Simulation summary

Q: What does HSE give for ZnAs in Pbca?
A: The complexity factor of the holes in HSE06 is 2.3, the hole mass in HSE06, in the lightest direction is 0.20 mₑ, the hole mass in HSE06, in the heaviest direction is 0.63 mₑ, the least vertical distance from the holes' band to the next, near its edge, in HSE06 is 0.00 eV, the assured complexity factor of the holes in HSE06 is 2.3 and the assured density-of-states mass of the holes in HSE06 is 0.55 mₑ.

Task: estimate the r²SCAN+rVV10 shifted to the HSE06 gap result for the sodium lanthanum indium bromide NaLaIn2Br6 in R3.
Answer: refractive index at 589 nm (across c) 2.05 and refractive index at 589 nm (along c) 2.02

Task: estimate the r²SCAN result for the Fe_Se–Se_Fe double antisite in pyrite-type FeSe2 (charge: 0).
Answer: energy to exchange two nearby atoms 5.61 eV

Q: What does r²SCAN+SOC give for Ni9PdAl2 intermetallic in P4/mmm?
A: The orbital moments (spins along a, Pd) is 0.034 μB.

Task: estimate the r²SCAN result for a (11-20)-oriented surface of LaYNi4Sn2 intermetallic in P-6m2 (6.5 Å thick film).
Answer: work function 3.76 eV

Q: What does r²SCAN+rVV10 give for the silver uranium fluoride AgUF6 in P42/mcm?
A: The density is 6.17 g/cm³, the energy above competing phases is -46 meV/atom and the cohesive energy is 4.98 eV/atom.

Task: estimate the r²SCAN result for the lithium osmium oxide LiOsO3 in R-3c.
Answer: hole mass (in the ab plane) 1.1 m_e and hole mass (along c) 0.98 m_e

Q: What does HSE give for a (001)-oriented ordered Cu2Hg0.6Zn0.4SnS4 surface in C2 (a half-occupied layer of Hg termination above S, Cu, S, Sn, S, Cu, S, Hg, S, Cu, S, Sn and S, from the bulk band edges)?
A: The surface ionization energy is 5.54 eV.